First-principles data

Compound  Space group  Method  Main component V_zz of the EFG tensor at Li [×10²¹ V/m²]  Li quadrupolar asymmetry parameter η_Q  Absolute value of eQV_zz/h at the lithium nucleus [MHz]  Highest Li NQR frequency [MHz]
LiPrGe  P6̄2m, hexagonal  DFT (r2SCAN)  0.05  0.51  0.048  0.025